CoSnO4 [P2/c] by r2SCAN+U+rVV10 => density 6.59 g/cm³, energy above competing phases 168 meV/atom
Cu3SF2 [Imm2] by r²SCAN => nearest neighbours (Cu–F) 2.11 Å, nearest neighbours (Cu–S) 2.20 Å
SiSrOxNy glass (Si:Sr = 91:9, O:N = 40:60) by r2SCAN with HSE06's shift (remark: a learned potential made the glass) => calculated Tauc gap 4.87 eV, refractive index at 633 nm 1.806
InAs/Zn0.5Cd0.5Se0.5625Te0.4375 heterojunction, strained to InAs (110) by HSE06 + SOC => hole barrier from the first layer into the second 0.463 eV, calculated first layer's gap 0.300 eV, calculated second layer's gap 1.45 eV